Computed values

According to DFT-PBEsol, orthorhombic TaMoAu2 (Cmmm) has a volume of 16.4 Å³ per atom.